- cubic Pt3Hf3Sb4 (No. 220): r2SCAN formation energy -0.79 eV per atom
- trigonal La2CaSe3 (No. 164): HSE06 formation energy -2.19 eV per atom
- orthorhombic TaLa3S7 (No. 63): r²SCAN+rVV10 (remark: doubtful: it includes the strain energy of another functional's geometry) formation energy -2.12 eV per atom
- orthorhombic SrI2·H2O (No. 62): r2SCAN formation energy -1.54 eV per atom; vs lab value: formation enthalpy -212.2 kcal/mol for SrI2(H2O)1 (single crystal, 298 K)
- tetragonal Al4AgPt3Y2 (No. 115): r2SCAN formation energy -1.01 eV per atom
- Heusler InHfPd2: LDA formation energy -0.73 eV per atom
- monoclinic KH5P2O8 (No. 14): r2SCAN formation energy -1.79 eV per atom
- orthorhombic Zn3SnSe2Te2 (No. 38): r2SCAN formation energy -0.51 eV per atom
- tetragonal CuLaBN (No. 129): r2SCAN formation energy -0.88 eV per atom
- orthorhombic Ti3MoN4 (No. 47): MACE-MPA-0 (machine-learned potential) formation energy -1.41 eV per atom
- orthorhombic GaAu2Ni (No. 47): LDA (remark: doubtful: it includes the strain energy of another functional's geometry) formation energy -0.03 eV per atom
- tetragonal Co5Zr4Sc (No. 123): r2SCAN formation energy -0.33 eV per atom
- orthorhombic ScCu5O4 (No. 51): r2SCAN formation energy -1.27 eV per atom
- trigonal VTaHf2S8 (No. 156): r²SCAN+rVV10 formation energy -1.49 eV per atom
- tetradymite-type Sb2Te2Se: vdW-DF-cx formation energy -0.18 eV per atom
- tetragonal ScLuSi (No. 139): r2SCAN formation energy -0.68 eV per atom
- LaGaTeO6 (P-31c): r2SCAN formation energy -2.24 eV per atom
- orthorhombic In2AgCoNi2 (No. 38): r2SCAN formation energy 0.10 eV per atom
- orthorhombic NiYGe (No. 62): r2SCAN formation energy -0.83 eV per atom
- monoclinic ordered Ga0.5Al0.5P (No. 11): LDA formation energy -0.31 eV per atom
- TaW3Rh2 (Cmmm): PBEsol formation energy -0.12 eV per atom
- NbRuRhIr (Pmmm): r2SCAN formation energy -0.50 eV per atom
- hexagonal Si2Te3 (No. 194): vdW-DF-cx formation energy 0.01 eV per atom; vs lab value: Si2Te3 (P-31c): formation enthalpy -18.6 kcal/mol (298 K)
- Y4P3Bi (Pm-3m): PET-OMat-S (machine-learned potential) formation energy -1.33 eV per atom
- Pd3Se2 (Cmcm): PBEsol formation energy -0.25 eV per atom
- tetragonal AlMnV (No. 107): r2SCAN formation energy -0.33 eV per atom
- orthorhombic SnInAgZr (No. 47): r²SCAN+SOC formation energy -0.29 eV per atom
- C22H28I2N4Ni (P-1): r²SCAN+rVV10 formation energy -0.09 eV per atom
- rhombohedral Sn2Pb3S2Se3 (No. 160): HSE06 formation energy -0.50 eV per atom
- BaSrZnAs2 (Cmc21): PBEsol formation energy -0.98 eV per atom
- ScZr2 (P6/mmm): r2SCAN formation energy 0.00 eV per atom
- Al4NAs2Sb (I-4): BEEF-vdW formation energy -0.41 eV per atom